Computed values

r2SCAN+rVV10 with HSE06 band edges run on Ti2AlC(0001) (P63/mmc) on an AlN(0001)B (P63mc) substrate, coincidence cell 2 (remark: this method failed a lab check: a barrier's change between two metals on one substrate) finished: electron barrier = 0.942 eV, hole barrier = 4.70 eV
r2SCAN+rVV10 with HSE06 band edges run on PtSi(011) (Pnma) on a BaZnO2(10-10) (P3121) substrate (remark: this method failed a lab check: a barrier's change between two metals on one substrate) finished: electron barrier = 0.62 eV, hole barrier = 3.36 eV